First-principles data

Compound, Space group, Functional, Result
intermetallic MnAgZn, P4/nmm, DFT-r2SCAN, single-crystal elastic constant C11 144 GPa; single-crystal elastic constant C12 53.3 GPa; single-crystal elastic constant C13 90.3 GPa; single-crystal elastic constant C33 95.8 GPa; single-crystal elastic constant C44 66.2 GPa; single-crystal elastic constant C66 37.0 GPa
intermetallic HfMnAu4, C2/m, DFT-r2SCAN, net magnetic moment μ 0.74 μB per atom